Computed values

When Cs₃BN₂(213) surface [I4/mmm, tetragonal] is calculated with r2SCAN+rVV10 (remark: may be polar), the surface formation energy is 0.26 J m-2.